1. B2 ZnCu, start: PBEsol: G0W0@PBEsol τe at 2 eV (G₀W₀, PBEsol starting point) 22.4 fs, electron IMFP at 2 eV from PBEsol-based G0W0 23.6 nm, inelastic lifetime τ of 2 eV holes from PBEsol-based G0W0 15.8 fs, hole IMFP at 2 eV from PBEsol-based G0W0 10.0 nm, electron IMFP at 5 eV from PBEsol-based G0W0 6.0 nm